Q: What does r2SCAN+rVV10 give for R-3m RbLuSe2(0001) on Cmcm InPO4(010)?
A: The work of separation (WoS) is 0.810 J m-2, the shortest interatomic distance across the interface is 2.73 Å and the interface dipole is -5.66 eV.

Q: What does rSCAN give for AgHgAlGaO4 (#156) (superlattice period 1 + 1)?
A: The calculated electronic band gap is 0.00 eV.

Task: estimate the r²SCAN result for LiMoFeAl (#216).
Answer: average Bader volume of Li 2.7 Å³, average Bader volume of Mo 18.0 Å³, average Bader volume of Fe 20.1 Å³ and average Bader volume of Al 8.3 Å³

Task: estimate the derived from r2SCAN and from the RPA on the volume (on r2SCAN's orbitals) result for Cs2AgSb (#63).
Answer: relative contraction on going to the RPA 4.0 %